Calculated properties

TiRhPtAu [I4̄m2, No. 119]
functional: r2SCAN
resistivity times mean free path along worst axis: 16.6 ×10⁻¹⁶ Ω m²

Y3Pt4Ga4 [Immm]
functional: r2SCAN
electrons per atom (filled shells, Y 4d): 2.0
band centre from the Fermi level (filled shells, Y 4d): -2.97 eV
electrons per atom (filled shells, Pt 5d): 9.0
band centre from the Fermi level (filled shells, Pt 5d): -3.70 eV
electrons per atom (filled shells, Ga 4s): 1.1
band centre from the Fermi level (filled shells, Ga 4s): -6.90 eV

Bi₂GaSe₄Cl [C2/m, No. 12]
functional: HSE06
theoretical least direct gap: 1.60 eV
theoretical band gap with spin-orbit coupling: 1.30 eV
theoretical least direct gap with spin-orbit coupling: 1.40 eV

Ca₃GeO(001) (Imma)/MgF₂(110) (P4₂/mnm) interface
functional: r2SCAN+rVV10
work of separation: 0.87 J/m²
shortest distance across: 2.34 Å
interface dipole: -0.75 eV

CsRbIn₂Br₄ [C2, No. 5]
functional: HSE06
remark: doubtful: it relaxed to a cell whose proportions differ from the given one's by over 8%
theoretical band gap: 3.2 eV

Fe4NiPt5 [P4/mmm]
functional: r2SCAN
mean Bader basin volume (Fe): 10.0 Å³
mean Bader basin volume (Ni): 10.2 Å³
mean Bader basin volume (Pt): 17.4 Å³

Y₂CuN [Cmcm, No. 63]
functional: r2SCAN
elastic constant (C44): 38.2 GPa
elastic constant (C55): 68.5 GPa
elastic constant (C66): 28.9 GPa

ScSi₃ [I4/mmm, No. 139]
functional: r2SCAN
net moment: 0.0 μB/atom